DFT results

chalcopyrite MgGeP2 (100)/tetragonal Sr2TiO4 (001) junction; r2SCAN+rVV10; interface separation energy: 0.735 J/m²; minimum interfacial distance: 1.70 Å; interfacial dipole: 3.95 eV
tetragonal Nb3B2 (110)/TiSi2 (010) (Fddd) junction; r2SCAN+rVV10; interface separation energy: 3.82 J/m²; minimum interfacial distance: 2.01 Å; work function of the film minus that of the substrate: -0.60 eV
cubic SrMg (110)/tetragonal Mo3B2 (100) junction; r2SCAN+rVV10; interface separation energy: 2.55 J/m²; minimum interfacial distance: 2.79 Å; work function of the film minus that of the substrate: -1.62 eV
orthorhombic Pd7Se4 (100)/orthorhombic AlInN2 (010) [wurtzite (10-10)] junction; r2SCAN+rVV10 (remark: this method failed a lab check: work of separation); interface separation energy: 2.18 J/m²
Fm-3m Ag(110) on R-3m TlBiS2(10-14); r2SCAN+rVV10 (remark: this method failed a lab check: work of separation); interface separation energy: 1.16 J/m²
film of Os (0001) on AlN (11−20); r2SCAN+rVV10 (remark: this method failed its lab check); work of interfacial separation per unit area: 2.27 J/m²; work of adhesion W_ad (at most 2γ_metal): 2.27 J/m²; contact angle θ: 112 degrees
cubic GaSb (110)/trigonal CaMg2N2 (0001) junction; r2SCAN+rVV10; interface separation energy: 0.577 J/m²; minimum interfacial distance: 1.90 Å; interfacial dipole: 1.08 eV
cubic SrTiO3 (100)/cubic GeTe (100) junction; r2SCAN+rVV10; interface separation energy: 0.73 J/m²; minimum interfacial distance: 1.82 Å; interfacial dipole: -2.23 eV
F-43m SiC(111)B on P63mc AlN(0001)A; r2SCAN+rVV10; interface separation energy: 7.05 J/m²; minimum interfacial distance: 1.91 Å; interfacial dipole: 0.571 eV
cubic AlP (110)/orthorhombic ZrGeTe4 (010) junction; r2SCAN+rVV10; interface separation energy: 0.384 J/m²; minimum interfacial distance: 2.54 Å; interfacial dipole: 0.361 eV
tetragonal Hf5Te4 (100)/chalcopyrite MgGeP2 (100) junction; r2SCAN+rVV10 (remark: this method failed a lab check: work of separation); interface separation energy: 1.19 J/m²
film of Rh (001) on Ca-ended CaZrO3 (010); r2SCAN+rVV10 (remark: this method failed a lab check: a work of adhesion's change between two substrates); work of interfacial separation per unit area: 1.38 J/m²; work of adhesion W_ad (at most 2γ_metal): 1.38 J/m²; contact angle θ: 124 degrees
orthorhombic Ba3P4 (110)/hexagonal InN (11-20) junction; r2SCAN+rVV10; interface separation energy: 1.10 J/m²; minimum interfacial distance: 2.56 Å; interfacial dipole: -1.66 eV
orthorhombic ScAlN2 (110) [wurtzite (10-10)]/tetragonal InGaP2 (100) [zincblende (110)] junction; r2SCAN+rVV10; interface separation energy: 1.26 J/m²; minimum interfacial distance: 1.75 Å; interfacial dipole: -1.61 eV
cubic YMg (100)/rhombohedral LaCuO2 (01-12) junction; r2SCAN+rVV10 (remark: this method failed a lab check: work of separation); interface separation energy: 1.50 J/m²
AlB2-type YSi2 (11-20)/orthorhombic MgTe2O5 (010) junction; r2SCAN+rVV10 (remark: this method failed a lab check: work of separation); interface separation energy: 0.73 J/m²